Computed values

Crystal & Space group & Case & Theory & Result \\
\hline
rhombohedral Zn$_7$Mg$_6$ & R$\bar{3}$m, #166 & $\mathrm{O_{i}}$ center & r²SCAN & single-atom oxygen binding energy in the host 4.43 eV; volume occupied by a single inserted O atom 6.9 Å³; change in total cell magnetisation on addition of one oxygen atom 0.00 Bohr magnetons \\
HfCuSi2 & P4/nmm & - & HSE06 & lowest Γ-point phonon frequency excluding acoustic modes (imaginary reported as negative) 108.4 cm^-1 \\